Simulation summary

LDA run on tetragonal Fe₄PdPtB₄ (P4/m), no spin finished: calculated band gap = 0.00 eV
HSE06 run on BeS (P42/mnm), +1.5% biaxial strain in the (001) plane finished: calculated smallest direct gap = 5.058 eV
PBEsol run on rhombohedral HgGaSbTe (R3m), (11-20) surface plane, 8.9 Å film finished: surface ionization energy = 4.81 eV
r2SCAN run on tetragonal Nb₂Rh₂InSb (I-42d) finished: hole Frohlich coupling = 0.171, hole polaron binding = 5.4 meV, hole polaron mass = 0.35 m_e, mean longitudinal polar phonon = 32 meV